Task: estimate the PBEsol result for BiLaK2S4 in P2/m, #10.
Answer: cell volume 218.9 Å³ and number of formula units Z 1

Q: What does r²SCAN+D3(BJ) give for SnGe2SSe5 in Cm, #8?
A: The cell volume is 424.3 Å³, the number of formula units Z is 2 and the volume per atom is 23.57 Å³.

Task: estimate the r²SCAN result for AuIrTh in I4/mmm, #139.
Answer: cell volume 256.2 Å³, number of formula units Z 4 and volume per atom 21.35 Å³

Q: What does PET-OMat-S (machine-learned potential) give for Nb2Ta4C5 in C2/m, #12?
A: The cell volume is 269.1 Å³ and the number of atoms in the cell is 22.

Q: What does SevenNet-0 (machine-learned potential) give for AlGa3PAsSb2 in Pm?
A: The cell volume is 206.4 Å³ and the number of formula units Z is 1.

Task: estimate the SevenNet-0 (machine-learned potential) result for Hg3P2 in Pn-3m, #224.
Answer: cell volume (10 atoms) 267.7 Å³

Task: estimate the PET-OMat-S (machine-learned potential) result for HfIrGa5 in P4/mmm.
Answer: cell volume 121.6 Å³ and number of formula units Z 1

Q: What does PBEsol give for ZrHf5 in P-6m2, #187?
A: The cell volume (6 atoms) is 130.5 Å³ and the volume per atom is 21.75 Å³.

Task: estimate the r²SCAN result for AuSc2S in Cmcm, #63.
Answer: cell volume (16 atoms) 308.3 Å³ and volume per atom 19.27 Å³

Q: What does rev-vdW-DF2 give for Al2TeSe in P63mc?
A: The cell volume is 225.9 Å³ and the number of atoms in the cell is 8.

Task: estimate the optB86b-vdW result for BP in P-6m2, #187.
Answer: cell volume (4 atoms) 64.00 Å³ and volume per atom 16.00 Å³

Task: estimate the r²SCAN+U result for Ag3Mn(PO4)2 in P-1.
Answer: cell volume (14 atoms) 170.4 Å³

Q: What does HSE06 give for ZrTiNi2Ge4 in P4mm?
A: The cell volume is 121.7 Å³ and the number of formula units Z is 1.

Q: What does r²SCAN+rVV10 give for 2H-NbS2?
A: The cell volume is 117.3 Å³ and the number of atoms in the cell is 6.

Q: What does r²SCAN+D4 give for Bi2Ba2O5 in P2_1/c, #14?
A: The cell volume (Z = 2) is 334.1 Å³ and the volume per atom is 18.56 Å³.

Q: What does AM05 give for NiHfSi in P4/nmm, #129?
A: The cell volume is 86.40 Å³ and the number of atoms in the cell is 6.

Task: estimate the r²SCAN result for GaIn3P4 in Amm2, #38.
Answer: cell volume 389.0 Å³, number of formula units Z 2 and volume per atom 24.31 Å³

Task: estimate the PBEsol result for Ti10Si3B17 in Cmcm, #63.
Answer: cell volume 1099 Å³ and number of atoms in the cell 120

Task: estimate the HSE12s result for IrEuGe2 in R-3m, #166 (remark: doubtful: it relaxed to a cell whose proportions differ from the given one's by over 8%).
Answer: cell volume (hexagonal axes) 247.9 Å³, number of atoms in the cell 12 and volume per atom 20.66 Å³

Q: What does r²SCAN give for CoThSi3 in I4mm, #107?
A: The cell volume (Z = 2) is 163.2 Å³.

Q: What does CHGNet 0.3.0 (machine-learned potential) give for Sn8S7Se in P2/m?
A: The cell volume is 406.4 Å³, the number of formula units Z is 1 and the volume per atom is 25.40 Å³.

Q: What does PET-OMAD-S (machine-learned potential) give for half-Heusler InLiGe?
A: The cell volume is 249.0 Å³, the number of atoms in the cell is 12 and the volume per atom is 20.75 Å³.

Q: What does HISS give for Ir4MoHf5 in P4/mmm, #123?
A: The cell volume is 174.6 Å³ and the number of atoms in the cell is 10.

Task: estimate the PBEsol result for YAl3O6 in R3.
Answer: cell volume (hexagonal axes) 288.3 Å³ and number of formula units Z 3